Computed values

When V2Ni (Fmmm) is calculated with r²SCAN, the volume-specific absorption cross-section σ_abs/V of a small sphere in H₂O (400–700 nm) is 11 μm²/μm³ and the volume-specific absorption cross-section σ_abs/V of a small sphere in H₂O (700–1350 nm) is 3.3 μm²/μm³. When FeCu5Al2 (P4/mmm) is calculated with r²SCAN, the volume-specific absorption cross-section σ_abs/V of a small sphere in H₂O (400–700 nm) is 22 μm²/μm³ and the volume-specific absorption cross-section σ_abs/V of a small sphere in H₂O (700–1350 nm) is 3.6 μm²/μm³. We ran r²SCAN on GaAlBi (P2_1/m) and found that its volume-specific absorption cross-section σ_abs/V of a small sphere in H₂O (400–700 nm) is 9.4 μm²/μm³ and its volume-specific absorption cross-section σ_abs/V of a small sphere in H₂O (700–1350 nm) is 2.1 μm²/μm³. We ran r²SCAN on Pt2HfGa (Fm-3m) and found that its volume-specific absorption cross-section σ_abs/V of a small sphere in H₂O (400–700 nm) is 25 μm²/μm³ and its volume-specific absorption cross-section σ_abs/V of a small sphere in H₂O (700–1350 nm) is 4.1 μm²/μm³. We ran r²SCAN on Ba2Ag3Ga4Al (P-4m2) and found that its volume-specific absorption cross-section σ_abs/V of a small sphere in H₂O (400–700 nm) is 22 μm²/μm³ and its volume-specific absorption cross-section σ_abs/V of a small sphere in H₂O (700–1350 nm) is 5.7 μm²/μm³. When Sr2MgPt7P3 (I-4m2) is calculated with r²SCAN, the volume-specific absorption cross-section σ_abs/V of a small sphere in H₂O (400–700 nm) is 19 μm²/μm³ and the volume-specific absorption cross-section σ_abs/V of a small sphere in H₂O (700–1350 nm) is 3.9 μm²/μm³. When Pd4Zn3In2 (C2/m) is calculated with r²SCAN, the volume-specific absorption cross-section σ_abs/V of a small sphere in H₂O (400–700 nm) is 26 μm²/μm³ and the volume-specific absorption cross-section σ_abs/V of a small sphere in H₂O (700–1350 nm) is 3.9 μm²/μm³. We ran r²SCAN on Sc2Rh5ZnB2 (P4/mbm) and found that its volume-specific absorption cross-section σ_abs/V of a small sphere in H₂O (400–700 nm) is 14 μm²/μm³ and its volume-specific absorption cross-section σ_abs/V of a small sphere in H₂O (700–1350 nm) is 5.3 μm²/μm³. When Ti3NbIr2 (Cmmm) is calculated with r²SCAN, the volume-specific absorption cross-section σ_abs/V of a small sphere in H₂O (400–700 nm) is 11 μm²/μm³ and the volume-specific absorption cross-section σ_abs/V of a small sphere in H₂O (700–1350 nm) is 2.6 μm²/μm³. We ran r²SCAN on CmCr2B6 (Immm) and found that its volume-specific absorption cross-section σ_abs/V of a small sphere in H₂O (400–700 nm) is 15 μm²/μm³ and its volume-specific absorption cross-section σ_abs/V of a small sphere in H₂O (700–1350 nm) is 5.8 μm²/μm³. We ran r²SCAN on TaV2W3 (P4/mmm) and found that its volume-specific absorption cross-section σ_abs/V of a small sphere in H₂O (400–700 nm) is 12 μm²/μm³ and its volume-specific absorption cross-section σ_abs/V of a small sphere in H₂O (700–1350 nm) is 4.8 μm²/μm³. We ran r²SCAN on TaCr3Ga2C2 (P3m1) and found that its volume-specific absorption cross-section σ_abs/V of a small sphere in H₂O (400–700 nm) is 12 μm²/μm³ and its volume-specific absorption cross-section σ_abs/V of a small sphere in H₂O (700–1350 nm) is 4.7 μm²/μm³. When Zr3NiPtAuAl3 (P-6) is calculated with r²SCAN, the volume-specific absorption cross-section σ_abs/V of a small sphere in H₂O (400–700 nm) is 15 μm²/μm³ and the volume-specific absorption cross-section σ_abs/V of a small sphere in H₂O (700–1350 nm) is 4.4 μm²/μm³. We ran r²SCAN on Zr3RhN (Cmcm) and found that its volume-specific absorption cross-section σ_abs/V of a small sphere in H₂O (400–700 nm) is 18 μm²/μm³ and its volume-specific absorption cross-section σ_abs/V of a small sphere in H₂O (700–1350 nm) is 4.6 μm²/μm³. When Ru3AlGe2 (Cmmm) is calculated with r²SCAN, the volume-specific absorption cross-section σ_abs/V of a small sphere in H₂O (400–700 nm) is 11 μm²/μm³ and the volume-specific absorption cross-section σ_abs/V of a small sphere in H₂O (700–1350 nm) is 12 μm²/μm³. When Ti2Pd9Cu (P4/mmm) is calculated with r²SCAN, the volume-specific absorption cross-section σ_abs/V of a small sphere in H₂O (400–700 nm) is 9.3 μm²/μm³ and the volume-specific absorption cross-section σ_abs/V of a small sphere in H₂O (700–1350 nm) is 2.7 μm²/μm³. When HfZn2Ge (P4/mmm) is calculated with r²SCAN, the volume-specific absorption cross-section σ_abs/V of a small sphere in H₂O (400–700 nm) is 11 μm²/μm³ and the volume-specific absorption cross-section σ_abs/V of a small sphere in H₂O (700–1350 nm) is 6.7 μm²/μm³. When VRu3Si (Cmcm) is calculated with r²SCAN, the volume-specific absorption cross-section σ_abs/V of a small sphere in H₂O (400–700 nm) is 7.1 μm²/μm³ and the volume-specific absorption cross-section σ_abs/V of a small sphere in H₂O (700–1350 nm) is 2.5 μm²/μm³. We ran r2SCAN+rVV10 on VTcSe4 (Cm) and found that its volume-specific absorption cross-section σ_abs/V of a small sphere in H₂O (400–700 nm) is 7.9 μm²/μm³ and its volume-specific absorption cross-section σ_abs/V of a small sphere in H₂O (700–1350 nm) is 4.2 μm²/μm³. We ran r²SCAN on LaPd2In (P6_3/mmc) and found that its volume-specific absorption cross-section σ_abs/V of a small sphere in H₂O (400–700 nm) is 25 μm²/μm³ and its volume-specific absorption cross-section σ_abs/V of a small sphere in H₂O (700–1350 nm) is 5.8 μm²/μm³. We ran r²SCAN on Cr2Al (P-3m1) and found that its volume-specific absorption cross-section σ_abs/V of a small sphere in H₂O (400–700 nm) is 9.7 μm²/μm³ and its volume-specific absorption cross-section σ_abs/V of a small sphere in H₂O (700–1350 nm) is 2.8 μm²/μm³. We ran r²SCAN on LaScNi4Ga2 (P-6m2) and found that its volume-specific absorption cross-section σ_abs/V of a small sphere in H₂O (400–700 nm) is 19 μm²/μm³ and its volume-specific absorption cross-section σ_abs/V of a small sphere in H₂O (700–1350 nm) is 6.3 μm²/μm³. We ran r²SCAN on SrAg2Zn4 (I4/mmm) and found that its volume-specific absorption cross-section σ_abs/V of a small sphere in H₂O (400–700 nm) is 15 μm²/μm³ and its volume-specific absorption cross-section σ_abs/V of a small sphere in H₂O (700–1350 nm) is 5.1 μm²/μm³. We ran r²SCAN on BaAgZn (P-6m2) and found that its volume-specific absorption cross-section σ_abs/V of a small sphere in H₂O (400–700 nm) is 35 μm²/μm³ and its volume-specific absorption cross-section σ_abs/V of a small sphere in H₂O (700–1350 nm) is 6.3 μm²/μm³.